DFT results

Task: estimate the PBEsol result for Ca2LaPt2PdGa3 in Amm2.
Answer: cell volume V (Z = 2) 358.7 Å³

Task: estimate the PBEsol result for RuPd3 in Pm-3m.
Answer: cell volume 56.88 Å³ and number of formula units Z 1

Task: estimate the SevenNet-l3i5 (machine-learned potential) result for Mg2Hg4Se5S in Cm.
Answer: volume of the conventional unit cell (Z = 2) 694.1 Å³ and volume per atom 28.92 Å³

Task: estimate the r2SCAN+rVV10 result for Tl2GeAs2S6 in P-3.
Answer: unit cell volume (11 atoms) 261.7 Å³